Computed values

Gd3NbO7 in C2221 / r2SCAN shifted to the HSE06 gap / long-wavelength limit of the optical refractive index n∞: 2.08 / high-frequency dielectric constant ε∞: 4.34 / refractive index at a wavelength of 589 nm: 2.13 / optical birefringence (λ → ∞): 0.061 / optical anisotropy Δn (589 nm): 0.068 / Abbe's number: 33
trigonal Mo2WSe6 in P3m1 / r2SCAN+rVV10 shifted to the HSE06 gap / long-wavelength limit of the optical refractive index n∞: 3.49 / high-frequency dielectric constant ε∞: 12.2 / refractive index at a wavelength of 589 nm: 4.22 / optical birefringence (λ → ∞): 0.747 / optical anisotropy Δn (589 nm): 1.387 / energy at which direct absorption first reaches 1 per micrometre: 1.85 eV